DFT results

r2SCAN with HSE06 band edges gives Ti on Al's site in hexagonal BaAl2O4 (P63) (site 6c at 0.15 0.33 0.7, in the growth that favours it most) a formation energy E_f of the defect with charge +1 for a Fermi level at the top of the valence band of -3.49 eV and a formation energy E_f of the defect with charge -1 for a Fermi level at the top of the valence band of 7.21 eV.
r2SCAN+rVV10 gives Fm-3m LaSe(100) on Pm-3m RuAl(100) a work of interfacial separation of 3.08 J/m^2, a closest atomic contact across the interface of 2.68 Å and a contact potential of -2.16 eV.
rVV10 predicts that orthorhombic SnH3BrClF (Pnma, no. 62) has a computed minimum direct band gap of 2.318 eV.
r2SCAN+U predicts that triclinic MgV2O4 (P1, no. 1) has a spin splitting between the valence band edges of 0.14 eV and an opposite-spin conduction band edge above the CBM of 0.01 eV.
MACE-MPA-0 (machine-learned potential) predicts that ZrZnAg (P4/nmm) has a single-crystal elastic constant C44 of 51.25 GPa, a ν (Hill average) of 0.342, a speed of sound (longitudinal, polycrystalline) of 3.999 km s⁻¹, a transverse acoustic velocity v_T in polycrystalline form of 1.958 km s⁻¹ and a Debye temperature Θ_D from the average sound velocity of 247.0 K.
HSE predicts that rhombohedral Fr2RbVF6 (R-3m, no. 166) has a computed VBM–CBM gap of 3.70 eV.
r2SCAN+rVV10 predicts that SmBr2F (R3m) has an in-plane (ab) electron effective mass of 0.67 mₑ and a m_e*[001] of 3.5 mₑ.
MS-B86bl gives β-niobium subcarbide (-2% uniaxial strain along [11-20]) a mean density of states in a window of roughly ±0.2 eV centred on E_F of 0.422 states/eV per atom.
r²SCAN predicts that orthorhombic Pt2InGe (Pbcm, no. 57) has an Im ε_inter at ħω = 3 eV of 10 and an Im ε_inter at ħω = 5 eV of 8.5.
r²SCAN gives rhombohedral Co2NiCu5 (R-3m, no. 166) (remark: the magnetic order is undecided) a max. atomic moment of 1.96 μB, a saturation magnetization of 0.56 T, a magnitude of the spin polarization at the Fermi level of 46 % and an energy change from FM to the most stable non-FM ordering of 3 meV per magnetic atom.
r²SCAN gives the (001) surface plane of orthorhombic MgGaO(BO3) (Pnma, no. 62) (outermost layer a half layer of O, subsurface Ga) an E_surf of 1.14 J/m^2.
r2SCAN+rVV10 gives In2RuMoSe6 (P-1) a formation energy from the elements of -0.41 eV atom⁻¹.
GGA-PBEsol predicts that cubic Mn2CoGe (F-43m, no. 216) (+0.75% uniaxial strain along [001]) (remark: doubtful) has a lowest q = 0 optical phonon frequency ν_opt (minus sign if imaginary) of 215.4 cm^-1.
r2SCAN+rVV10 gives monoclinic AsSe2 (P2_1, no. 4) a computed VBM–CBM gap of 0.90 eV.
r²SCAN predicts that orthorhombic Ca2Hg (Pnma, no. 62) has a 400–700 nm absorption cross section per volume of a sphere in water in the small-particle limit of 48 μm²/μm³ and a 700–1350 nm absorption cross section per volume of a sphere in water in the small-particle limit of 6.0 μm²/μm³.
r2SCAN + spin-orbit coupling gives FeCo4 (I4/mmm) a μ₀M_spin of 2.21 T. As measured, Fe0.2Co0.8 (alloy) has a saturation moment per atom of 1.95 μB.